DFT results

## NbVIr6 in P-6m2, no. 187
r2SCAN results
formation energy: -0.6 eV per atom

## Ca2ZnSi in P21/m, no. 11
r2SCAN results
formation energy: -0.5 eV per atom

## AgCuCdSnSe4 in I-4
r2SCAN results
formation energy: -0.4 eV per atom

## TaMoS2Se2 in P2/m, sheet, 1 layer
PET-MAD-S 1.6 (machine-learned potential) results
remark: doubtful: it includes the strain energy of another functional's geometry
formation energy: -1.0 eV per atom

## 4H-niobium diselenide in P-6m2, no. 187
r2SCAN+rVV10 results
formation energy: -1.0 eV per atom

## VPtGa in P21/m, no. 11
r2SCAN results
formation energy: -0.6 eV per atom

## Ba2TiVS6 in P-3m1, no. 164
r2SCAN results
formation energy: -1.8 eV per atom

## Hf2MoSe3Te3 in P3m1, no. 156
HSE06 results
remark: doubtful: it includes the strain energy of another functional's geometry
formation energy: -0.9 eV per atom